{"compound": "TiRh", "space_group": "P4/mmm", "system": "-3% uniaxial strain along [001]", "method": "rSCAN", "remark": "doubtful: the average over energy may be far from the value at the Fermi level itself, and can even change the other way", "density of states within about 0.2 eV of the Fermi level [states/eV per atom]": 1.277}
{"compound": "tetragonal AuIrTi4", "space_group": "P4/mmm", "system": "at the lattice parameters of Ti4IrCu", "method": "PBEsol+SOC", "density of states within about 0.2 eV of the Fermi level [states/eV per atom]": 0.498}
{"compound": "hexagonal PbZnCa", "space_group": "P63mc", "system": "under 0.5 GPa", "method": "LDA", "density of states within about 0.2 eV of the Fermi level [states/eV per atom]": 0.116}
{"compound": "orthorhombic Hg3Mg2S2Te3", "space_group": "Imm2", "system": "under 6 GPa", "method": "WC", "density of states within about 0.2 eV of the Fermi level [states/eV per atom]": 0.283}
{"compound": "rhombohedral Sn4AgCo2", "space_group": "R-3m", "method": "LDA", "density of states within about 0.2 eV of the Fermi level [states/eV per atom]": 0.504}
{"compound": "tetragonal AlLa2Mg", "space_group": "P4/mmm", "system": "(1 1 0) surface, 8.0 Å thick", "method": "LDA", "remark": "doubtful: the cells may differ in a second way, such as a distortion that only some of them made, so their differences needn't come from the stated change", "density of states within about 0.2 eV of the Fermi level [states/eV per atom]": 1.024}
{"compound": "Hf5Zn", "space_group": "P-62m", "method": "OFR2", "density of states within about 0.2 eV of the Fermi level [states/eV per atom]": 0.740}
{"compound": "tetragonal Ni4Co3Mo", "space_group": "I4/mmm", "system": "(1 0 0) surface, 6.9 Å thick", "method": "r2SCAN", "density of states within about 0.2 eV of the Fermi level [states/eV per atom]": 0.977, "spin polarisation near the Fermi level [%]": -24.95, "largest spin moment on one atom [μB]": 2.174}
{"compound": "Pt5Li", "space_group": "C2/m", "method": "BEEF-vdW", "density of states within about 0.2 eV of the Fermi level [states/eV per atom]": 0.927}
{"compound": "tetragonal Tl6Pd", "space_group": "P4/mmm", "method": "LDA", "density of states within about 0.2 eV of the Fermi level [states/eV per atom]": 0.542}
{"compound": "orthorhombic Cu3Al2Ni", "space_group": "Pmmm", "method": "r2SCAN", "density of states within about 0.2 eV of the Fermi level [states/eV per atom]": 0.281, "shear modulus (Hill average) [GPa]": 64.15, "Young's modulus (Hill average) [GPa]": 169.7, "Poisson's ratio (Hill average)": 0.322, "longitudinal speed of sound in a polycrystal [km/s]": 5.909, "transverse speed of sound in a polycrystal [km/s]": 3.025}
{"compound": "SnS2", "space_group": "P-6m2", "system": "on the lattice of MoS2", "method": "LDA", "density of states within about 0.2 eV of the Fermi level [states/eV per atom]": 0.432, "mean Fermi velocity [10⁵ m/s]": 4.360}